We ran PBEsol on CuAu₃ (space group P4/mmm, no. 123) and found that its cell volume V is 62.42 Å³ and its number of formula units Z is 1.

We ran r2SCAN on Li₅Ag₃Be₄F₁₆·4H₂O (space group P1, no. 1) and found that its cell volume V (Z = 1) is 435.6 Å³.

When Li₂P₃ (space group C2/m, no. 12) is calculated with LDA, the cell volume V (20 atoms) is 362.6 Å³.

We ran r2SCAN on Zr₂EuCaO₆ (space group Pmn2₁, no. 31) and found that its cell volume V is 266.0 Å³ and its number of formula units Z is 2.

We ran PBEsol on SnGaBaSb₃ (space group P2₁/m, no. 11) and found that its cell volume V (Z = 2) is 380.0 Å³ and its volume per atom is 31.67 Å³.

We ran PBE+U on Ba4Mg3CoF16 (space group Cm) and found that its cell volume V (Z = 2) is 731.5 Å³.

We ran r2SCAN on Ir₂Rh₃W (space group Pmmn, no. 59) and found that its cell volume V (12 atoms) is 169.9 Å³.

We ran r2SCAN on thortveitite (Sc2Si2O7) (space group C2/m) and found that its cell volume V (Z = 2) is 254.5 Å³ and its volume per atom is 11.57 Å³.

We ran r²SCAN+D3(BJ) on W4S3Se4Te (space group P3m1) and found that its cell volume V is 241.0 Å³ and its number of formula units Z is 1.

When YBr2Cl (space group C2/m) is calculated with r²SCAN+rVV10, the cell volume V is 533.8 Å³, the number of atoms in the cell is 16 and the volume per atom is 33.36 Å³.

When Au3In (space group Pmmn) is calculated with MACE-MPA-0 (machine-learned potential), the cell volume V is 152.0 Å³ and the number of atoms in the cell is 8.

We ran HSE06 on LiB₆C (space group Amm2, no. 38) and found that its cell volume V (32 atoms) is 241.3 Å³.

When CuAu-I-type Ga₂AsSb is calculated with PBEsol, the cell volume V is 102.3 Å³, the number of atoms in the cell is 4 and the volume per atom is 25.57 Å³.

When RuLaBa₂O₆ (space group R3̄, no. 148) is calculated with PBEsol (remark: not the ground state), the cell volume V (hexagonal axes) is 459.5 Å³ and the number of atoms in the cell is 30.

We ran PET-OMat-S (machine-learned potential) on Mg₃Sb₂ (space group Pn3̄m, no. 224) and found that its cell volume V is 298.0 Å³ and its number of atoms in the cell is 10.

We ran LDA on Bi2S3 (space group R-3m) and found that its cell volume V (hexagonal axes) is 366.2 Å³ and its number of atoms in the cell is 15.

We ran HSE06 on Tl₂LaAcTe₂Se₂ (space group P2/m, no. 10) and found that its cell volume V (Z = 1) is 295.6 Å³.

We ran PET-OMat-S (machine-learned potential) on CoWGe (space group P6̄2m, no. 189) and found that its cell volume V (9 atoms) is 121.7 Å³.

When Al₄PdIr₂La (space group R3̄m, no. 166) is calculated with PET-OMAD-S (machine-learned potential), the cell volume V (hexagonal axes) is 413.0 Å³, the number of formula units Z is 3 and the volume per atom is 17.21 Å³.

We ran MACE-MPA-0 (machine-learned potential) on Sn₃HfO₈ (space group P2, no. 3) and found that its cell volume V (Z = 1) is 148.2 Å³.

When UAlPb₂S₆ (space group P2₁/c, no. 14) is calculated with r2SCAN, the cell volume V (20 atoms) is 459.6 Å³.

We ran PET-OMAD-S (machine-learned potential) on InIr₄Sc₅ (space group P4/mmm, no. 123) and found that its cell volume V (Z = 1) is 174.0 Å³.

We ran PET-OMat-S (machine-learned potential) on RhLaSi₃ (space group I4mm, no. 107) and found that its cell volume V is 181.5 Å³, its number of formula units Z is 2 and its volume per atom is 18.15 Å³.

When α-NbO2 (space group I41/a) is calculated with r²SCAN+rVV10, the cell volume V (Z = 32) is 1121 Å³ and the volume per atom is 11.68 Å³.